Calculated properties

We ran DFT (r2SCAN) on tetragonal LaNiP2 in No. 119 and found that its C11 is 192 GPa, its C12 is 87.6 GPa, its C13 is 68.3 GPa, its C33 is 185 GPa, its C44 is 79.4 GPa and its C66 is 87.1 GPa.

We ran DFT (r2SCAN) on tetragonal Hf3Si2 in No. 127 and found that its C11 is 315 GPa, its C12 is 62.7 GPa, its C13 is 97.5 GPa, its C33 is 214 GPa, its C44 is 125 GPa and its C66 is 95.5 GPa.

When cubic AgAuSb in No. 216 is calculated with DFT (r2SCAN), the C11 is 96.4 GPa, the C12 is 85.0 GPa and the C44 is 13.2 GPa.

We ran r2SCAN+rVV10 on triclinic C6H8N10S2Zn in No. 2 and found that its C24 is -2.5 GPa, its C25 is 0.7 GPa, its C26 is -3.4 GPa, its C34 is 5.2 GPa, its C35 is 1.3 GPa and its C36 is 1.6 GPa.

When trigonal InSn2Te3 in No. 164 is calculated with r2SCAN+rVV10, the C11 is 72.7 GPa, the C12 is 30.0 GPa, the C13 is 38.5 GPa, the C33 is 64.9 GPa, the C44 is 35.3 GPa and the C14 is 15.0 GPa.

We ran DFT (r2SCAN) on hexagonal Ti2TaB6 in No. 191 and found that its C11 is 667 GPa, its C12 is 92.6 GPa, its C13 is 135 GPa, its C33 is 482 GPa and its C44 is 266 GPa.

When monoclinic Y3Te2S2 in No. 12 is calculated with r2SCAN+rVV10, the C46 is 0.8 GPa.

When triclinic CaWON2 in No. 1 is calculated with DFT (r2SCAN), the C45 is 5.9 GPa, the C46 is -4.2 GPa and the C56 is -15.7 GPa.

We ran r2SCAN+rVV10 on CuGaTeSe in Cc and found that its C46 is -0.8 GPa.

When monoclinic Co3NiAs4 in No. 6 is calculated with DFT (r2SCAN), the C46 is -0.6 GPa.

When orthorhombic calcium indate in No. 63 is calculated with DFT (r2SCAN), the C44 is 79.7 GPa, the C55 is 45.0 GPa and the C66 is 70.7 GPa.

When tetragonal La2RhZn3Ga4 in No. 115 is calculated with DFT (r2SCAN), the C11 is 137 GPa, the C12 is 48.8 GPa, the C13 is 73.5 GPa, the C33 is 126 GPa, the C44 is 42.6 GPa and the C66 is 37.7 GPa.

We ran DFT (r2SCAN) on triclinic Ba3Al3N5 in No. 2 and found that its C45 is -0.6 GPa, its C46 is -12.5 GPa and its C56 is -10.4 GPa.

When tetragonal Ca5Sn3F in No. 140 is calculated with DFT (r2SCAN), the C11 is 82.5 GPa, the C12 is 19.4 GPa, the C13 is 28.3 GPa, the C33 is 61.2 GPa, the C44 is 29.7 GPa and the C66 is 30.7 GPa.

When monoclinic Ca2MgMoO6 in No. 14 is calculated with DFT (r2SCAN), the C46 is 0.0 GPa.

We ran DFT (r2SCAN) on orthorhombic SrAsF5 in No. 57 and found that its C11 is 64.2 GPa, its C12 is 27.9 GPa, its C13 is 31.5 GPa, its C22 is 60.5 GPa, its C23 is 27.2 GPa and its C33 is 71.1 GPa.

We ran DFT (r2SCAN) on BaCa2 in Immm and found that its C11 is 26.0 GPa, its C12 is 12.3 GPa, its C13 is 1.0 GPa, its C22 is 17.1 GPa, its C23 is 11.0 GPa and its C33 is 25.6 GPa.

When cubic NbMnRuAl in No. 216 is calculated with DFT (r2SCAN), the C11 is 202 GPa, the C12 is 142 GPa and the C44 is 114 GPa.

When BiHfZrO6 in Cmm2 is calculated with DFT (r2SCAN), the C11 is 399 GPa, the C12 is 13.8 GPa, the C13 is 149 GPa, the C22 is 358 GPa, the C23 is 118 GPa and the C33 is 391 GPa.

We ran DFT (r2SCAN) on orthorhombic MgTa2N4 in No. 63 and found that its C11 is 595 GPa, its C12 is 77.4 GPa, its C13 is 85.9 GPa, its C22 is 415 GPa, its C23 is 148 GPa and its C33 is 350 GPa.

We ran DFT (r2SCAN) on Sc2Pd4GaSi in Amm2 and found that its C11 is 280 GPa, its C12 is 113 GPa, its C13 is 78.4 GPa, its C22 is 164 GPa, its C23 is 134 GPa and its C33 is 203 GPa.

When Ba3Au4Ge2 in C2/m is calculated with DFT (r2SCAN), the C44 is 16.0 GPa, the C55 is 24.1 GPa, the C66 is 14.3 GPa, the C15 is -6.5 GPa, the C25 is -11.9 GPa and the C35 is -8.4 GPa.

We ran DFT (r2SCAN) on orthorhombic Sc5TaIr6 in No. 71 and found that its C44 is 86.5 GPa, its C55 is 112 GPa and its C66 is 81.6 GPa.

We ran r2SCAN+U+rVV10 on rhombohedral chromium(III) chloride and found that its C15 is -1.8 GPa.